formula  space group  functional  share of sunlight that a flat surface absorbs [%]  transmittance of daylight through a film 200 nm thick [%]  plasmonic quality −ε1/ε2 at 555 nm  reflectance at 555 nm [%]
FeTaAs  Pnma  r2SCAN meta-GGA  44  0.00  0.00  52